Simulation summary

| Formula | Space group | System | Functional | Remark | Result |
|---|---|---|---|---|---|
| Y3BSe6 | Cmc21, no. 36 | - | r2SCAN+rVV10 | - | average net Bader charge per Y atom 1.96 e; average net Bader charge per B atom 0.84 e; average net Bader charge per Se atom -1.12 e |
| GeAs2Te4 | R-3m, no. 166 | - | HSE06+D3 | - | calculated Eg^dir 0.37 eV |
| diiron silicide | P-3m1, no. 164 | dilute As impurity | r2SCAN | it replaces Si | solution enthalpy at the solid solubility limit 1.18 eV; solute relaxation volume 3.4 Å³ per solute atom |
| type-I clathrate Ba4Si23 (110) surface | - | - | r2SCAN | perhaps lowered by a distortion | surface energy 0.50 J/m² |
| Li4GaAl3O8 | R-3m | - | r2SCAN | - | avg. Bader vol. (Li) 2.9 Å³; avg. Bader vol. (Ga) 6.6 Å³; avg. Bader vol. (Al) 3.1 Å³; avg. Bader vol. (O) 13.0 Å³ |
| La2Ni3IrGe4 | P-4m2, no. 115 | - | r2SCAN | - | mean-field estimate of the ordering temperature 147 K; Curie-Weiss temperature θCW 147 K; magnon bandwidth 281 meV |
| Mg2HgZnS4 | I-4, no. 82 | - | the study of doping limits (r2SCAN, against HSE06's band edges) | - | p-type dopability limit above the valence band edge 0.38 eV; n-type dopability limit below the conduction-band minimum (CBM) 0.23 eV |
| Ca3Au7Sn2Ge2 | Imm2, no. 44 | - | r2SCAN | - | formation energy per atom -0.55 eV/atom |
| ordered CdS0.125Se0.875 | P3m1, no. 156 | - | HSE06 | - | calculated bandgap 1.58 eV |
| MgZnSnSe4 | I-4, no. 82 | - | r2SCAN+rVV10 | - | ΔE_hull 43 meV per atom; cohesion energy 3.34 eV/atom; density ρ 4.72 g/cm^3; ΔEf with SOC -0.802 eV/atom |
| RbNaAsS3 | C2/m | - | HSE06 | - | calculated Eg^dir 2.57 eV; calculated band gap in the presence of spin-orbit coupling 2.51 eV |
| Y4InCBi | Cmcm, no. 63 | - | r2SCAN | - | spectral position of the reflectivity minimum 520 nm; dip reflectivity R_dip 38 % |